DFT (PBEsol) gives rhombohedral strontium hexafluorogermanate (R-3m, rhombohedral) a conventional cell volume (hexagonal axes) of 299.9 Å³, a number of formula units Z of 3 and a volume per atom of 12.49 Å³. DFT (PBEsol) gives orthorhombic Eu2Ge6PdPt (Amm2, orthorhombic) a unit cell volume of 392.1 Å³ and a number of atoms in the cell of 20. DFT (PBEsol) gives cubic perovskite KMgF3 (Pm-3m) a volume of the unit cell (5 atoms) of 63.60 Å³ and a volume per atom of 12.72 Å³. r²SCAN+rVV10 predicts that tetragonal silver hexachlororhenate (I4/m, tetragonal) has a unit cell volume (18 atoms) of 461.5 Å³ and a volume per atom of 25.64 Å³. r²SCAN+U+rVV10 gives cubic CrNi6O8 (Fm-3m, cubic) a volume of the unit cell (Z = 4) of 574.2 Å³. PET-OMat-S (machine-learned potential) gives monoclinic FeSTe (P2/m, monoclinic) a cell volume V of 109.2 Å³ and a number of atoms in the cell of 6. rVV10 gives trigonal Te6Ti2Zr (P-31m, trigonal) a cell volume of 262.5 Å³ and a number of atoms in the cell of 9. r²SCAN+rVV10 predicts that monoclinic Bi2ClInS4 (C2/m, monoclinic) has a cell volume V of 371.7 Å³ and a number of formula units Z of 2. SevenNet-0+D3(BJ) (machine-learned potential) gives cubic Cs6F2STe (Fm-3m, cubic) a volume of the conventional unit cell (Z = 4) of 1468 Å³. DFT (r2SCAN) predicts that tetragonal CuP3 (I-42d, tetragonal) has a unit cell volume (16 atoms) of 273.4 Å³. r²SCAN+rVV10 predicts that monoclinic Ir2S5Zn (C2/m, monoclinic) has a cell volume V (Z = 4) of 551.7 Å³. revPBE predicts that Cd2P3I (C2/c) has a unit-cell volume (Z = 4) of 610.7 Å³ and a volume per atom of 25.45 Å³. DFT (PBE) predicts that Pb2ZrSnO6 (P4/mmm) has a cell volume V (Z = 1) of 143.7 Å³. DFT (LDA) gives orthorhombic Ba3SeTe2 (Immm, orthorhombic) a conventional cell volume (12 atoms) of 460.9 Å³. r²SCAN+rVV10 predicts that triclinic Nb2Se5Zn2 (P1, triclinic) has a conventional cell volume (Z = 7) of 1373 Å³. DFT (r2SCAN) predicts that orthorhombic CdCu4Li5 (Cmmm, orthorhombic) has a cell volume (20 atoms) of 285.7 Å³.